Simulation summary

When Ti₂NCl₂ (No. 164) is calculated with r2SCAN+rVV10, the E_form is -2.0 eV atom⁻¹.
When LaGeBr (No. 129) is calculated with r2SCAN+rVV10, the E_form is -1.4 eV atom⁻¹.
We ran DFT-r2SCAN on Na₃BO₃ (No. 11) and found that its E_form is -2.1 eV atom⁻¹.
We ran DFT-PBE on W₂TaN₃ (No. 187) (remark: doubtful: it includes the strain energy of another functional's geometry) and found that its E_form is -0.4 eV atom⁻¹.
When Pt₂SrGe₂ (No. 129) is calculated with DFT-r2SCAN, the E_form is -0.8 eV atom⁻¹.
We ran DFT-PBEsol on ScHf₃N₄ (No. 221) and found that its E_form is -2.1 eV atom⁻¹.
When NaCs₃Te (No. 62) (spin-unpolarized) is calculated with DFT-PBE, the E_form is -0.5 eV atom⁻¹.
When Pb2STe (R-3m) is calculated with DFT (LDA) (remark: doubtful: it includes the strain energy of another functional's geometry), the E_form is -0.5 eV atom⁻¹.
When YGdF₆ (No. 26) is calculated with DFT-r2SCAN, the E_form is -4.4 eV atom⁻¹.
In experiments on V2N (P-31m), the formation enthalpy is -264.5 kJ/mol (298 K). When V₂N (No. 58) is calculated with DFT-PBEsol, the E_form is -1.1 eV atom⁻¹.
We ran r2SCAN+rVV10 on (H3O)Ge2H2Br (P3m1) and found that its E_form is -0.4 eV atom⁻¹.
When SnLaNaSe₄ (No. 40) is calculated with r2SCAN+rVV10, the E_form is -1.3 eV atom⁻¹.
We ran DFT-r2SCAN on RbHSe (No. 11) and found that its E_form is -0.8 eV atom⁻¹.
We ran DFT-PBEsol on InAg₂ (No. 166) and found that its E_form is 0.0 eV atom⁻¹.
When Fe₃Li₃Sb₂O₁₂ (No. 1) is calculated with DFT-r2SCAN, the E_form is -1.7 eV atom⁻¹.
When InZnLi₃S₄ (No. 31) is calculated with DFT-r2SCAN, the E_form is -1.2 eV atom⁻¹.
When MgRhSn (F-43m) is calculated with DFT-r2SCAN, the E_form is -0.5 eV atom⁻¹.
When Y₃Lu₂P₄ (No. 166) is calculated with r2SCAN+rVV10, the E_form is -1.6 eV atom⁻¹.
We ran DFT-PBE on Al₃PdRe₄ (No. 123) and found that its E_form is -0.4 eV atom⁻¹.
We ran r2SCAN+rVV10 on SnPb₂Br₆ (No. 139) and found that its E_form is -0.9 eV atom⁻¹.
We ran r2SCAN+rVV10 on KH₂SI (No. 51) and found that its E_form is -0.8 eV atom⁻¹.
When ZnLi₃SbO₅ (No. 8) is calculated with DFT-r2SCAN, the E_form is -1.9 eV atom⁻¹.
When ZnBePt₃Li (No. 99) is calculated with DFT-r2SCAN, the E_form is -0.7 eV atom⁻¹.
When Heusler ScPd2Sn (Fm-3m) is calculated with DFT-r2SCAN, the E_form is -0.9 eV atom⁻¹.